Simulation summary

With HSE06, we obtain for Pb$_{5}$CdSn$_{2}$S$_{8}$ [Cm, No. 8] a calculated VBM–CBM gap of 1.03 eV.